Calculated properties

At the r2SCAN level, tetragonal CrFe₃Ir₄ in I4/mmm (remark: doubtful) shows a magnetic moment of 6.67 μB/formula unit.

At the r2SCAN level, tetragonal LiEuCo₄P₄ in P4/mmm shows a magnetic moment of 8.23 μB/formula unit.

At the r2SCAN+rVV10 level, trigonal Tl₄Au₆Se₅ in P31m shows a magnetic moment of 0.00 μB/formula unit.

According to r2SCAN+rVV10, rhombohedral Sc₂MgGeP₄ in R3̄m has a magnetic moment of 0.00 μB/formula unit.

According to r2SCAN, rhombohedral TlAgZn₂O₄ in R3̄m has a magnetic moment of 0.00 μB/formula unit.

According to PBE, CsMn2AsS in Cmcm has a magnetic moment of 0.00 μB/formula unit.

According to r2SCAN+rVV10, orthorhombic RbLiSiP₂ in Cmme has a magnetic moment of 0.00 μB/formula unit.

According to r2SCAN+rVV10, Ga3GeSbAs2 in Imm2 has a magnetic moment of 0.00 μB/formula unit.

According to r2SCAN, tetragonal Ni₁₅Al₄As in P4/mmm has a magnetic moment of 0.00 μB/formula unit.

At the r2SCAN level, orthorhombic LuScMg₃Cd₃ in Pmm2 shows a magnetic moment of 0.00 μB/formula unit.

At the rMGGAC level, trigonal RbZnCrF₆ in P312 (remark: another spin order may be lower) shows a magnetic moment of 3.00 μB/formula unit.

At the r2SCAN-L level, tetragonal Rb₂CrCl₄ in I4/mmm shows a magnetic moment of 4.00 μB/formula unit.

According to r2SCAN+rVV10, cubic Sb(SO₄)F₃ in P2₁3 has a magnetic moment of 0.00 μB/formula unit.

At the r2SCAN level, orthorhombic K₃SrNb₂Mo₂O₁₂ in Fdd2 shows a magnetic moment of 0.00 μB/formula unit.

At the PBE+U level, Li2Co3BiO8 in R-3m shows a magnetic moment of 0.00 μB/formula unit.

According to r2SCAN, monoclinic Rb₂BaZnF₆ in P2₁ has a magnetic moment of 0.00 μB/formula unit.